We ran DFT-r2SCAN on Sr₃Mg₂Al₉ in Immm, orthorhombic and found that its energy above the convex hull is 36 meV/atom, its atomization energy per atom is 3.14 eV per atom, its density of states at the Fermi level is 0.37 per eV per atom, its unrenormalized Sommerfeld coefficient γ0 is 12.0 mJ/(mol K²) and its crystallographic density Dx is 2.88 g/cm^3. When the (001) surface of Co4CuSe8 in F-43m (4.9 Å film) is calculated with PBEsol+DMFT, the Sommerfeld parameter γ is 45.55 mJ/(mol K²).